Computed values

Within r2SCAN meta-GGA, Si₂CGe [#156] is found to have a unit cell volume (Z = 1) of 60.85 Å³ and a volume per atom of 15.21 Å³.
Within MACE-MPA-0 (machine-learned potential), BeZn₂OTe₂ [#186] is found to have a unit cell volume (12 atoms) of 258.1 Å³ and a volume per atom of 21.51 Å³.
Within r²SCAN+rVV10, ZnGaSnSb₃ [#4] is found to have a unit cell volume of 723.6 Å³ and a number of formula units Z of 4.
Within r²SCAN+rVV10, Li2PbCeBr8 [P-1] is found to have a unit cell volume (Z = 1) of 377.6 Å³ and a volume per atom of 31.47 Å³.
Within MACE-MPA-0 (machine-learned potential), FeIr2Al3 [P4/mmm] is found to have a unit cell volume of 77.73 Å³, a number of atoms in the cell of 6 and a volume per atom of 12.96 Å³.
Within r2SCAN meta-GGA, CuGa₃As₂Te₂ [#115] is found to have a unit cell volume (Z = 1) of 199.5 Å³.
In₂Ga₂S₂TeSe [#6] was studied in PBEsol0, where its unit cell volume equals 198.9 Å³, its number of atoms in the cell equals 8 and its volume per atom equals 24.87 Å³.
Ba₆Mg₆AsP₅H₆ [#157] was studied in PET-MAD-S 1.6 (machine-learned potential), where its unit cell volume (24 atoms) equals 519.2 Å³.